Crystal, Space group, Theory, Calculated direct band gap [eV], Calculated SOC-corrected band gap [eV]
CsNpO4, P4/mmm, DFT-r2SCAN, 1.12, 0.45